DFT results

Within r²SCAN, potassium sodium lead fluoride (KNaPbF6) (P-31c) is found to have an electron density of states mass of 1.2 m_e, an effective density of conduction states at 300 K of 3.5e+19 per cm³, a distance to the next conduction band of 0.20 eV, a hole mass of 48 m_e, a hole density of states mass of 38 m_e and an effective density of valence states at 300 K of 5.9e+21 per cm³.